Simulation summary

Br|Si2Ge2|Br with 6×10¹² electrons per cm² by our DFT code (LDA, rigid bands) -> band gap change due to the Stark effect -138 meV
Br/Si3/Br (ε = +2%, n_e = 2.5×10¹³ cm⁻²) by VASP (PBE, rigid bands) -> band gap change due to the Stark effect -24 meV